Simulation summary

r2SCAN predicts that SnLa<sub>2</sub>O<sub>5</sub> (space group Pbam) has a number of electrons in occupied 5d states per La atom of 1.1, an occupied La 5d band center relative to the valence band maximum of -2.41 eV, a number of electrons in occupied 4f states per La atom of 0.2, an occupied La 4f band center relative to the valence band maximum of -1.65 eV, a number of electrons in occupied 5s states per Sn atom of 0.7 and an occupied Sn 5s band center relative to the valence band maximum of -6.16 eV.

r2SCAN gives Al<sub>7</sub>Gd<sub>8</sub>SbO<sub>24</sub> (space group P-1) a V/N of 11.0 Å³ per atom.

vdW-DF2 predicts that Ag8In (space group I4/mmm) has a density of states N(E) averaged over approximately E<sub>F</sub> ± 0.2 eV of 0.265 states/eV per atom.

r²SCAN and r²SCAN+rVV10 predicts that BOS (space group P1) has a highest LO frequency of the IR-active modes of 1358 1/cm.

r2SCAN gives the (010) facet of wurtz-stannite CdLi<sub>2</sub>SiS<sub>4</sub> a valence band maximum below the vacuum level of 6.15 eV.

OFR2 predicts that ordered Ba<sub>0.5</sub>Sr<sub>0.5</sub>O (space group P4/mmm) has a heat of formation of -2.69 eV atom⁻¹.

r2SCAN predicts that Al<sub>5</sub>IrY (space group P4/mmm) has a ħω_p of 4.71 eV, an RMS Fermi velocity of 8.13 ×10⁵ m/s, a product of resistivity and mean free path of 18.7 ×10⁻¹⁶ Ω m², a ħω_p,min of 3.33 eV, a ħω_p (max) of 5.27 eV and a ρλ along the most favorable axis of 15.1 ×10⁻¹⁶ Ω m².

r2SCAN predicts that PtTaZr<sub>2</sub> (space group P4/mmm) has a number of electrons in occupied 4d states per Zr atom of 3.1, a barycentre of the filled part of the Zr 4d band referenced to the Fermi energy of -2.12 eV, a number of electrons in occupied 5d states per Ta atom of 4.0, a barycentre of the filled part of the Ta 5d band referenced to the Fermi energy of -1.44 eV, a number of electrons in occupied 5d states per Pt atom of 8.9 and a barycentre of the filled part of the Pt 5d band referenced to the Fermi energy of -4.02 eV.

HSE06 gives Cu<sub>2</sub>K<sub>6</sub>IBr<sub>3</sub> (space group C2) a calculated energy gap of 2.60 eV.

HSE06 predicts that Ru<sub>2</sub>LaSb<sub>2</sub> (space group I4/mmm) (remark: without LO-TO splitting) has a highest-frequency Γ mode without LO–TO splitting of 259 1/cm.

r2SCAN gives Ni<sub>2</sub>LaSi (space group P6<sub>3</sub>/mmc) a zz component of the La electric-field-gradient tensor in its principal axis system of -17.6 ×10²¹ V/m², an EFG asymmetry parameter η at the La site of 0.00, a modulus of the lanthanum nuclear quadrupole coupling e²Qq/h of 87.5 MHz, a maximum lanthanum nuclear quadrupole resonance (NQR) frequency of 18.7 MHz, a zz component of the Ni electric-field-gradient tensor in its principal axis system of 5.06 ×10²¹ V/m² and an EFG asymmetry parameter η at the Ni site of 0.00.

r2SCAN predicts that Au<sub>2</sub>PtPdSr<sub>8</sub> (space group P2/m) has an electronic density of states N(E<sub>F</sub>) with SO coupling of 0.52 per eV per atom.

r2SCAN predicts that PtCo<sub>2</sub>Si<sub>4</sub> (space group R-3m) has a DOS at E<sub>F</sub> of 0.42 per eV per atom.

r2SCAN gives PuCu<sub>3</sub>Se<sub>3</sub> (space group R-3) a m<sub>h</sub> (∥ ab) of 0.38 m₀ and a m*<sub>h</sub>,∥c of 0.83 m₀.

r2SCAN gives Co<sub>86</sub>Zr<sub>14</sub> metallic glass (remark: a learned potential made the glass) a density ρ of 8.487 g/cm3 and an energy of formation of -0.003 eV atom⁻¹.

r²SCAN+rVV10 shifted to the HSE06 gap gives Sn<sub>2</sub>BaTl<sub>2</sub>S<sub>4</sub> (space group C2/m) a refractive index (589 nm, 55° from c) of 2.66, a n (λ = 589 nm, E at 28° to a) of 3.11 and a b-axis refractive index at 589 nm of 3.76.

r2SCAN gives a-H<sub>50</sub>C<sub>33</sub>Si<sub>17</sub> (ρ = 2.087 g/cm³) (remark: a learned potential made the glass) a static relative permittivity of 5.51.

r2SCAN gives AuPd<sub>3</sub>Ba<sub>2</sub> (space group R-3m) a shear elastic modulus of 25.1 GPa, an E of 68.0 GPa, a Poisson's ratio of 0.36, a density ρ of 9.84 g/cm3, a modulus of hydrostatic compression of 78.0 GPa and a universal anisotropy of 0.46.

r2SCAN predicts that In4Ga4Sn (space group I4/mmm) has a zz component of the In electric-field-gradient tensor in its principal axis system of 4.54 ×10²¹ V/m², an EFG asymmetry parameter η at the In site of 0.07, a modulus of the indium nuclear quadrupole coupling e²Qq/h of 84.7 MHz, a maximum indium nuclear quadrupole resonance (NQR) frequency of 14.1 MHz, a zz component of the Ga electric-field-gradient tensor in its principal axis system of 3.69 ×10²¹ V/m² and an EFG asymmetry parameter η at the Ga site of 0.09.

r²SCAN + spin-orbit coupling gives ordered Hg<sub>0.5</sub>Zn<sub>0.5</sub>Se (space group Pna2<sub>1</sub>) (remark: The undoped crystal's own electrons and holes change the coefficient by 10 μV/K or more up to 10¹⁸ per cm³ at 600 K and up to 10¹⁹ at 900 K, and the second set's often at heavier doping and lower temperature too. Those values, of which some even have their sign reversed, hang on the gap, and on giving electrons and holes the same relaxation time. r2SCAN usually makes a gap too narrow. HSE06 gives these bands a gap of 0.97 eV) an intrinsic Seebeck coefficient along the a axis at 600 K of -315 μV K⁻¹, an intrinsic Seebeck coefficient along the a axis at 900 K of -211 μV K⁻¹ and a S<sub>b</sub> (undoped, 900 K) of -223 μV K⁻¹.

r2SCAN gives Sr2Ag2TeSeF2 (space group P4mm) a shear elastic modulus of 26.0 GPa, an E of 67.4 GPa, a Poisson's ratio of 0.30, a density ρ of 6.15 g/cm3, a modulus of hydrostatic compression of 54.5 GPa and a universal anisotropy of 0.44.

PET-OMat-S (machine-learned potential) predicts that Ba4Zn6TlInSn8 (space group I-42m) has a bulk modulus B<sub>0</sub> of 40 GPa.

r²SCAN+rVV10 shifted to the HSE06 gap predicts that C<sub>3</sub>H<sub>10</sub>NBr (space group P2<sub>1</sub>/m) has an energy at which direct absorption first reaches 1 per micrometre of 6.39 eV, a calculated absorption onset energy minus bandgap of 0.01 eV, an energy at which direct absorption first reaches 10 per micrometre of 6.61 eV, an α<sub>direct</sub> at λ = 589 nm of 0.00 per μm and a photovoltaic efficiency limit of a 0.5 μm film from direct optical transitions of 0.0 %.

r2SCAN gives NiAu3As8 (space group R-3) a number of electrons in occupied 3d states per Ni atom of 8.7, a barycentre of the filled part of the Ni 3d band referenced to the Fermi energy of -2.67 eV, a number of electrons in occupied 5d states per Au atom of 9.3, a barycentre of the filled part of the Au 5d band referenced to the Fermi energy of -5.72 eV, a number of electrons in occupied 4s states per As atom of 1.8 and a barycentre of the filled part of the As 4s band referenced to the Fermi energy of -11.18 eV.

r2SCAN gives CrMo<sub>4</sub>V<sub>8</sub> (space group C2/m) a volume-normalized absorption cross section of a small nanosphere in water (400–700 nm) of 10 μm²/μm³ and a volume-normalized absorption cross section of a small nanosphere in water (700–1350 nm) of 3.9 μm²/μm³.

HISS gives the (0001) surface of Co (space group P6/mmm) (3.2 Å film) (remark: doubtful: the cells may be in different spin or electronic states, so their differences needn't come from the stated change) a density of states N(E) averaged over approximately E<sub>F</sub> ± 0.2 eV of 0.262 states/eV per atom, a spin polarisation near the Fermi level of 6.16 % and a maximum site-projected spin moment of 2.002 Bohr magnetons.

r2SCAN predicts that Hf2Pt4Zn3 (space group C2/m) has a V/N of 15.8 Å³ per atom.

r²SCAN+rVV10 gives AcN (space group P6<sub>3</sub>mc) a bulk modulus B<sub>0</sub> of 81 GPa.

r²SCAN+rVV10 gives MoS (space group C2/m) a V/N of 17.5 Å³ per atom.

r2SCAN predicts that tin-119 Mössbauer spectra of Sn<sub>6</sub>In<sub>5</sub> (space group C2/m) has an average Mössbauer isomer shift (IS) referenced to CaSnO<sub>3</sub> or SnO<sub>2</sub> of 2.60 mm/s.

r2SCAN predicts that Mn7C3 (space group Pnma) has a volume-normalized absorption cross section of a small nanosphere in water (400–700 nm) of 12 μm²/μm³ and a volume-normalized absorption cross section of a small nanosphere in water (700–1350 nm) of 4.7 μm²/μm³.

r2SCAN predicts that GaInZnSeS<sub>3</sub> (space group P1) has a bulk modulus B<sub>0</sub> of 43 GPa.